With DFT-HSE06, we obtain for Cs2Au2Zn2TeSe3 [Cm] an average distance from Se to its 3 nearest neighbors of 2.487 angstrom and an average distance from Te to its 3 nearest neighbors of 2.664 angstrom.